Computed values

HfMnSi in Pnma was studied in DFT-r2SCAN, where its magnetic moment equals 0.00 μB per atom.
Within HSE12s, K2VCl3F in Immm (spins ferromagnetic) is found to have a magnetic moment of 0.43 μB per atom.
V2NiPt9 in P4/mmm was studied in DFT-r2SCAN, where its magnetic moment equals 0.14 μB per atom.
Within DFT-PBEsol, Th4TiN5 in Immm is found to have a magnetic moment of 0.00 μB per atom.
Within r²SCAN+rVV10, BeIn6As4Se4 in F-43m is found to have a magnetic moment of 0.00 μB per atom.
La4Co3MnO12 in P-1 was studied in DFT-r2SCAN, where its magnetic moment equals 0.50 μB per atom.
TlU2O6 in Imma was studied in r²SCAN+U, where its magnetic moment equals 0.00 μB per atom.
Within DFT-r2SCAN, NbMnRuIr in F-43m is found to have a magnetic moment of 1.22 μB per atom.
MnNp2I8 in C2/m was studied in r²SCAN+U+rVV10, where its magnetic moment equals 1.18 μB per atom.
Cu2CdSiS4 in I-42m was studied in r²SCAN+rVV10, where its magnetic moment equals 0.00 μB per atom.
Fe3Pt2Pd3 in P-4m2 was studied in WC, where its magnetic moment equals 1.35 μB per atom.
Within DFT (LDA), Mn3WO6 in R-3 (remark: not the ground state) is found to have a magnetic moment of 1.50 μB per atom.
Within DFT-r2SCAN, MnNi3Ga in C2/c is found to have a magnetic moment of 0.00 μB per atom.
Co4AgNi in P-6m2 was studied in r²SCAN+rVV10, where its magnetic moment equals 1.31 μB per atom.
RuTlF6 in R-3m was studied in DFT-PBEsol, where its magnetic moment equals 0.38 μB per atom.
Mg2ZnS3 in Cmc2_1 was studied in DFT-HSE06, where its magnetic moment equals 0.00 μB per atom.